Crystal & Symmetry & System & Functional & Calculated band-gap energy [eV] \\
\hline
Be1 La3 S7 V1 & #173 & - & hybrid DFT (HSE06) & 1.21 \\
Ag2 Cu1 K2 Pd1 S4 & #8 & with the lattice vectors of K$_{2}$Na$_{2}$CuPdS$_{4}$ & hybrid DFT (HSE06) & 0.00 \\
C16H20O & P21 & - & hybrid DFT (HSE06) & 4.95 \\
double perovskite Ca$_{2}$InNbO$_{6}$ & - & - & hybrid DFT (HSE06) & 5.15 \\
Lu1 O9 Ta3 & #62 & - & hybrid DFT (HSE06) & 4.29 \\
C11H10N2O3S & P-1 & - & hybrid DFT (HSE06) & 2.04 \\
Au1 Bi1 Te1 & #156 & - & hybrid DFT (HSE06) & 0.00 \\
As4 Sr3 & #43 & - & GW (G0W0@r²SCAN) & 1.33 \\